Calculated properties

- Ag2IrF8 in C2/m, #12: r2SCAN+rVV10 shear modulus μ 9.3 GPa, modulus of elasticity in tension 25.7 GPa, Poisson's coefficient ν 0.39, ρ 6.04 g/cm³, hydrostatic bulk modulus 34.1 GPa, universal elastic anisotropy (AU) 28
- RbSn2MoF8 in P-1, #2: r2SCAN+U EFG tensor eigenvalue Vzz for Rb -7.44 ×10²¹ V/m², η of the EFG at Rb 0.97, absolute value of eQV_zz/h at the rubidium nucleus 24.0 MHz, max. NQR freq. (Rb) 13.8 MHz, EFG tensor eigenvalue Vzz for Sn -17.9 ×10²¹ V/m², η of the EFG at Sn 0.14
- TlGaUCl6 in P-31c, #163: r2SCAN+U shortest U–Cl bond length 2.64 angstrom, shortest Ga–Cl bond length 2.99 angstrom, shortest Tl–Cl bond length 3.23 angstrom
- Tl2MnPuCl8 in P2/m, #10: r2SCAN+U+rVV10 density-of-states mass of conduction electrons 13 m₀, conduction-band effective DOS at room temperature 1.1e+21 cm^-3, E(next same-spin CB) − E(lowest CB) 0.11 eV, effective hole mass 2.3 m₀, density of states effective mass of holes 2.1 m₀, effective density of states in the valence band at room temperature 7.5e+19 cm^-3
- Rb2SeCl6 in Fm-3m: r2SCAN+rVV10 energy above the convex hull 0.0 meV per atom, crystal binding energy relative to isolated atoms 2.77 eV/atom, ρ 3.15 g/cm³; vs experiment: density = 3.07 g/cm³ (cubic I1_1)
- smithsonite (zinc carbonate) in R-3c, #167, Cu_Zn: r2SCAN with HSE06 band edges ZPL energy for hole capture by the -1 charge state 3.42 eV, E_rel (h⁺ capture at q = -1) 0.95 eV, mean phonon energy ħω for hole capture at q = -1 89 meV, lower bound on the HR factor for hole capture at charge -1 10.6, classical hole capture barrier (q = -1) 1.61 eV, emission peak energy for radiative hole capture in charge state -1 2.47 eV
- Rb4PaU3S8 in R-3m: r2SCAN+rVV10 calculated band gap with SOC 0.00 eV
- Nb6RhAu in Pm-3, #200: GGA-PBEsol electronic DOS in a window of about ±0.4 eV centered on the Fermi energy 1.007 states/eV per atom, Voigt–Reuss–Hill shear modulus 86.61 GPa, modulus of elasticity (Hill average) 228.6 GPa, Γ-point frequency of the computational cell's topmost phonon branch 280.8 cm^-1, enthalpy of mixing ΔH_mix from the Pm-3n end members Nb3Rh and Nb3Au -1.813 meV per atom, Hill-averaged Poisson ratio 0.320
- Ta5Mo4Zn in P4/mmm, #123: r²SCAN heat of formation -0.16 eV/atom
- Ni2CrS4 in Cm, #8: r²SCAN site magnetic moment (max.) 2.53 μB, volume magnetization μ0M 0.22 T, absolute DOS spin polarization at EF 57 %
- a-SnO2-ZnO (molar ratio 65:35): r2SCAN+rVV10 (remark: a learned potential made the glass) Cahill-Pohl minimum thermal conductivity at room temperature 0.97 W/m·K, high-T Cahill-Watson-Pohl minimum thermal conductivity 1.1 W/m·K, longitudinal speed of sound 5.28 km/s, transverse sound velocity 2.64 km/s
- Y3RhCu2 in P-3m1: r²SCAN average QTAIM atomic volume of Y 15.9 Å³, average QTAIM atomic volume of Rh 29.2 Å³, average QTAIM atomic volume of Cu 23.0 Å³